## L12 TiPd3
PET-OMAD-S (machine-learned potential) results
unit cell volume: 57.83 Å³
number of atoms in the cell: 4

## magnesium boron nitride (Mg3BN3) in P4/mmm, tetragonal
r²SCAN results
unit cell volume (Z = 1): 74.34 Å³

## antimony sulfobromide (SbSBr) in P3m1, trigonal
rev-vdW-DF2 results
unit cell volume: 84.18 Å³
number of atoms in the cell: 3

## CaZnSn in P63mc
r²SCAN results
unit cell volume: 141.5 Å³
number of atoms in the cell: 6

## hexagonal Ni3Sn
PET-OMAD-S (machine-learned potential) results
unit cell volume (8 atoms): 99.38 Å³
volume per atom: 12.42 Å³

## anatase hafnia in I4_1/amd, tetragonal
r²SCAN results
unit cell volume: 165.8 Å³
number of formula units Z: 4
volume per atom: 13.82 Å³

## Mg2SeTe in R3m, rhombohedral
PBEsol results
unit cell volume (hexagonal axes): 355.1 Å³
number of formula units Z: 3

## CsTaF6 in Ia-3
r²SCAN results
unit cell volume (64 atoms): 1306 Å³
volume per atom: 20.41 Å³

## Mg2In6Sn in P-1, triclinic
r2SCAN+rVV10 results
unit cell volume: 222.7 Å³
number of formula units Z: 1
volume per atom: 24.74 Å³

## MgCd3S3Se in Cm, monoclinic
PET-OMAD-S (machine-learned potential) results
unit cell volume (16 atoms): 399.8 Å³

## Mg2GeS2Cl2 in P2_1/m, monoclinic
r²SCAN results
unit cell volume (14 atoms): 335.2 Å³

## Cd2MnVO6 in Cmcm
PBE+U results
unit cell volume (Z = 4): 643.6 Å³

## Sc4YN5 in I4/mmm, tetragonal
PBE results
unit cell volume: 245.0 Å³
number of atoms in the cell: 20
volume per atom: 12.25 Å³

## HfGeSiN4 in Cm, monoclinic
PET-OMat-S+D3(BJ) (machine-learned potential) results
unit cell volume (Z = 4): 300.7 Å³

## Ba5Sb3P in Cmc2_1, orthorhombic
PBEsol results
unit cell volume: 1353 Å³
number of formula units Z: 4
volume per atom: 37.60 Å³

## GaAlP2 in P2/m
PET-OMAD-S (machine-learned potential) results
unit cell volume: 164.5 Å³
number of formula units Z: 2
volume per atom: 20.56 Å³

## NbRu in P4/mmm, tetragonal
PBEsol results
unit cell volume (2 atoms): 30.98 Å³
volume per atom: 15.49 Å³

## Mo6GaGe in Pm-3, cubic
LDA results
unit cell volume (8 atoms): 116.1 Å³

## CrZr2AsSe4 in P3m1, trigonal
r2SCAN+rVV10 results
unit cell volume: 1861 Å³
number of atoms in the cell: 80

## In3GaN4 in Pm, monoclinic
CHGNet 0.3.0+D3(BJ) (machine-learned potential) results
unit cell volume (8 atoms): 116.1 Å³

## AlInGa6N8 in P1
r²SCAN results
unit cell volume (16 atoms): 188.5 Å³

## La5IrPb2 in Pbam, orthorhombic
r2SCAN+rVV10 results
unit cell volume (Z = 2): 516.0 Å³

## Ca4LaTe5 in I4/mmm, tetragonal
r²SCAN results
unit cell volume: 657.0 Å³
number of atoms in the cell: 20

## LaI3 in P63/m
PBE results
unit cell volume: 331.3 Å³
number of atoms in the cell: 8

## WMo3 in R-3m, rhombohedral
EAM (force field) results
unit cell volume (hexagonal axes): 189.0 Å³
number of atoms in the cell: 12
volume per atom: 15.75 Å³

## Fe3Co in Cmmm, orthorhombic
PET-OMat-S (machine-learned potential) results
unit cell volume: 91.69 Å³
number of atoms in the cell: 8
volume per atom: 11.46 Å³

## TiCo2NiSi2 in Pmn21
PBEsol results
unit cell volume: 141.4 Å³
number of formula units Z: 2

## alpha-TiAu
PBEsol results
unit cell volume: 65.66 Å³
number of atoms in the cell: 4

## YC7I2 in C2/m, monoclinic
r2SCAN+rVV10 results
unit cell volume (Z = 4): 695.2 Å³

## Ti2Ta3VC4 in C2, monoclinic
r²SCAN results
unit cell volume (Z = 2): 246.8 Å³

## CaRh2GaSi in I4mm, tetragonal
r²SCAN results
unit cell volume (Z = 2): 173.6 Å³

## C16H20FeN14S2 in P-1, triclinic
r2SCAN+rVV10 results
unit cell volume (53 atoms): 517.3 Å³